r²SCAN run on ZnS (space group P63mc), +1% biaxial strain in the (0001) plane finished: min. optical phonon freq. at Γ (imag. as negative) = 18.09 1/cm, mean clamped-ion dielectric constant = 5.426, zero-frequency electronic refractive index (directional average) = 2.329, Δn (ne − no) = -0.013; vs observed: unstrained ZnS (phase not stated): refractive index 2.356 (298 K); unstrained ZnS (sphalerite, F-43m): electronic permittivity 5.2; unstrained ZnS (wurtzite, P63mc): size of the birefringence 0.02
r²SCAN run on Sc₃AgO (space group Pm3̄m) finished: avg. Bader charge (Sc) = 1.43 e, avg. Bader charge (Ag) = -2.69 e, avg. Bader charge (O) = -1.59 e
r²SCAN run on MgAu₃Ga (space group Pmmn) finished: size of the Ga NMR quadrupolar coupling CQ = 35.4 MHz, Ga NQR frequency ν_NQR (highest line) = 17.9 MHz
r2SCAN+rVV10 run on Fe(C₄H₈O₂)Cl₂·2H₂O (100) surface (space group P2₁/c) finished: E_surf = 0.22 J/m^2
r2SCAN+rVV10 with HSE06 band edges run on Zr₃Sn₂Se₈ (space group C2/m), Sn_Se, 4i, frac. coords. 0.11 0 0.4, growth conditions minimizing the defect's E_form (remark: further charges may be stable) finished: defect formation energy of the +4 charge state for EF at the valence band edge = 1.15 eV, defect formation energy of the +3 charge state for EF at the valence band edge = 1.28 eV, defect formation energy of the +2 charge state for EF at the valence band edge = 1.69 eV, defect formation energy of the +1 charge state for EF at the valence band edge = 2.06 eV, defect formation energy of the 0 charge state for EF at the valence band edge = 2.53 eV, defect formation energy of the -1 charge state for EF at the valence band edge = 3.08 eV
r²SCAN run on Ca₂ZnF₈ (space group P1̄) finished: stiffness coefficient c24 = 6.3 GPa, stiffness coefficient c25 = -0.3 GPa, stiffness coefficient c26 = -9.8 GPa, stiffness coefficient c34 = -8.8 GPa, stiffness coefficient c35 = -9.2 GPa, stiffness coefficient c36 = -4.4 GPa
PBEsol run on CaMn₂As₂ (space group P2₁/m) (remark: doubtful) finished: E_form = -0.53 eV per atom
r2SCAN and HSE06 run on Tb3ReO7 (space group Amm2) finished: ε∞ = 4.49, ε_ion = 15.7, RI = 2.12, birefringence Δn = 0.036, reflectance in the transparent region below the gap = 0.129, αel = 18.5 Å³ per formula unit